Ca6Au2Sn7 (C2/m), 119Sn Mössbauer spectrum by r2SCAN -> average Mössbauer isomer shift (IS) referenced to CaSnO3 or SnO2 2.05 mm/s
film of rhombohedral LaCuO2(01-12) on pyrite-type PtAs2(100) by r2SCAN+rVV10 -> work of separation 0.874 J m-2, shortest interfacial contact distance 1.85 Å, interface dipole Δ -2.34 eV
MoNAs (Cmc21) by PBEsol+DMFT -> long-time d-shell moment in the paramagnet (maximum over sites) 0.077 μ_B, maximum instantaneous local moment of a d shell 1.705 μ_B, ratio of the quasiparticle effective mass to the band mass 1.089
La2Mg3Ni2Zn (Cm) by r2SCAN -> ε_2^inter(3 eV) 11, ε_2^inter(5 eV) 4.5
MgZnSnF6 (P312) by r2SCAN (remark: signs depend on the cell's orientation) -> electro-optical coefficient r22 0.55 pm/V, electro-optical coefficient r41 -0.18 pm/V
CaNi2Cu (R-3m) by r2SCAN -> mean Bader basin volume V_Bader of Ca 12.6 Å^3, mean Bader basin volume V_Bader of Ni 15.5 Å^3, mean Bader basin volume V_Bader of Cu 14.5 Å^3
NaBrO2·3H2O (P-1), holes in the valence band by HSE06 + SOC (remark: The holes are so heavy that they may hop rather than move in bands, which the calculation assumes) -> S at carrier concentration 1e+18 cm⁻³ and T = 900 K 770 μV K⁻¹, S at carrier concentration 1e+19 cm⁻³ and T = 900 K 572 μV K⁻¹, S at carrier concentration 1e+20 cm⁻³ and T = 900 K 373 μV K⁻¹, S at carrier concentration 1e+21 cm⁻³ and T = 900 K 174 μV K⁻¹
SrCaSe2 (P4/nmm), Se vacancy, site 2c at 0.25 0.25 0.38 by HSE06 (remark: further charges may be stable) -> E(2+/+) - E_VBM 1.58 eV, E_CBM - E(2+/+) 1.41 eV, E(+/0) - E_VBM 2.51 eV, E_CBM - E(+/0) 0.48 eV
Pr5Si2O8(SeO3)3F (P-1), native F interstitial, in the growth limit that most favours this defect by r2SCAN with HSE06 band edges -> formation energy (E_F = E_g/2) 0.66 eV
InAl3As2Sb2 (R3m), (0001)-plane biaxial strain: -3% by r2SCAN+SOC -> calculated electronic band gap 0.66 eV
BaCuO2 (Cmcm) by r2SCAN -> electric field gradient V_zz at Ba -13.5 ×10²¹ V/m², quadrupole asymmetry parameter for barium 0.53, absolute value of eQV_zz/h at the barium nucleus 77.1 MHz, position of the highest-frequency peak in the barium NQR spectrum 40.3 MHz, electric field gradient V_zz at Cu -1.99 ×10²¹ V/m², quadrupole asymmetry parameter for copper 0.68
monolayer SbI3 stacked on monolayer Bi2Te3 by r2SCAN+rVV10 with HSE06 band edges -> CBM of SbI3 relative to Bi2Te3 0.976 eV
ordered Hg0.5Zn0.5Te (P-4m2), n-type carriers by HSE06 + SOC -> maximum S²σ/τ at room temperature 0.94 ×10¹⁰ W/(m K² s), maximum S²σ/τ at 600 K 2.8 ×10¹⁰ W/(m K² s), maximum S²σ/τ at 900 K 7.9 ×10¹⁰ W/(m K² s)
RbNaPb2As2 (P3m1), (11-20) facet, thickness t = 4.3 Å by AM05 -> surface ionization energy 2.44 eV
SrMg3Zn3 (P63/m) by r2SCAN -> nearest-neighbour Zn–Zn distance 2.77 Å, nearest-neighbour Mg–Zn distance 2.79 Å, nearest-neighbour Sr–Zn distance 3.03 Å
Zr5Fe4Rh (P4/mmm) by r2SCAN + SOC -> orbital magnetic moment of rhodium with spins along c 0.005 μ_B, rhodium orbital moment m_orb for S ∥ a -0.004 μ_B